half-Heusler ScRhTe was studied in r2SCAN (remark: signs depend on the cell's orientation), where its ions' part of the Pockels coefficient (r41) equals -2.21 pm/V.
P4/nmm PrOI(001) on I-42d CuInS2(110) was studied in r²SCAN+rVV10 with HSE06 band edges (remark: 4f levels left out), where its valence offset (film less substrate) equals -1.05 eV and its conduction offset (film less substrate) equals 2.09 eV.
Within r²SCAN+rVV10, tetragonal Na2ZnGeSe4 (I-4) is found to have a quadrupole coupling size (Ge) of 13.0 MHz, a highest NQR line (Ge) of 2.17 MHz, a field gradient Vzz (Se) of 32.1 ×10²¹ V/m² and a field gradient's asymmetry (Se) of 0.43.
trigonal Cr4ZrSe8 (P-3m1) was studied in HSE06, where its largest spin moment on one atom equals 3.066 μB.
Within PET-OMAD-S (machine-learned potential), orthorhombic ordered In0.2Ga0.2Al0.6Sb (Imm2) (remark: without LO-TO splitting) is found to have a highest zone-center phonon frequency of 333 cm-1.
Within r²SCAN+rVV10, monoclinic C9H5CrNO4 (P2_1/c) is found to have a field gradient Vzz (N) of -5.49 ×10²¹ V/m², a field gradient's asymmetry (N) of 0.03, a quadrupole coupling size (N) of 2.71 MHz, a highest NQR line (N) of 2.05 MHz, a field gradient Vzz (Cr) of 4.05 ×10²¹ V/m² and a field gradient's asymmetry (Cr) of 0.71.
Ir-193 Mossbauer data on hexagonal VIrSi (P-6m2) was studied in r2SCAN, where its isomer shift against Ir metal (Ir) equals 0.57 mm/s.
Within r2SCAN, triclinic Li6Pd2O7 (P-1) is found to have a mean electron effective mass of 3.70 m_e.
Within r²SCAN+rVV10, monoclinic In2GeTe6 (C2/c) is found to have a quadrupole coupling size (Ge) of 17.6 MHz and a highest NQR line (Ge) of 2.91 MHz.
hexagonal TaNbCN (P6_3mc) was studied in HSE06, where its volume equals 11 Å³/atom.
Cu2GaAlSe4 (I-4) was studied in r²SCAN + SOC (remark: The undoped crystal's own electrons and holes change the coefficient by 10 μV/K or more up to 10¹⁸ per cm³ at 900 K, and the second set's often at heavier doping and lower temperature too. Those values hang on the gap, and on giving electrons and holes the same relaxation time. r2SCAN usually makes a gap too narrow. HSE06 gives these bands a gap of 1.73 eV), where its undoped conductivity over relaxation time (a, 600 K) equals 0.00035 ×10¹⁸ per Ω m s, its undoped conductivity over relaxation time (a, 900 K) equals 0.016 ×10¹⁸ per Ω m s, its undoped conductivity over relaxation time (c, 600 K) equals 0.00036 ×10¹⁸ per Ω m s and its undoped conductivity over relaxation time (c, 900 K) equals 0.017 ×10¹⁸ per Ω m s.
monoclinic Co(OH)2 (C2/m) was studied in r²SCAN+U+rVV10, where its bulk modulus equals 68 GPa. Experimentally, Co(OH)2 (P-3m1) has a bulk modulus of 73.3 GPa.
Interstitial As (As_i) diffusion in wurtzite AlN (-1 charge state) was studied in r2SCAN, where its migration barrier (in all three dimensions) equals 1.64 eV.
Within r2SCAN, tetragonal LiPdCu6 (P4/mmm) (1/1 superlattice) is found to have a formation energy of -0.1 eV/atom.
rhombohedral FrGeCl3 (R3m) was studied in r²SCAN+rVV10, where its volume equals 31 Å³/atom.
Within r2SCAN, the Ta 4f core level of cubic Laves phase TaCo2 (reference: tantalum, in space group 229) is found to have a binding energy from the Fermi level of 22.34 eV, a binding energy shift of 0.74 eV, an initial state part of the shift of 0.76 eV and a screening part of the shift of -0.02 eV.